Simulation summary

compound	symmetry	theory	result
Li₂HgSe₂	I4/mmm	GGA-PBEsol	volume of the unit cell 232.9 Å³; number of formula units Z 2; volume per atom 23.29 Å³
RbRuO₃	R-3m	GGA-PBEsol	unit-cell volume (hexagonal axes, 30 atoms) 450.6 Å³
KCr3V2S8	C2/m	r²SCAN	conventional cell volume (28 atoms) 519.4 Å³
yttrium tantalate (YTaO₄)	Pmn2₁	GGA-PBEsol	unit cell volume 260.4 Å³; number of formula units Z 2
CaPt₂Ga₂	I4/mmm	GGA-PBE	unit cell volume 195.7 Å³; number of atoms in the cell 10
Na₂₅Bi₃O₁₈	P-3	r2SCAN+rVV10	unit cell volume (Z = 1) 709.8 Å³
CsNa2TiCl6	P1	r2SCAN+U+rVV10	volume of the conventional unit cell (10 atoms) 268.6 Å³
AgCuHgSiS₄	I-4	r²SCAN	cell volume (16 atoms) 331.2 Å³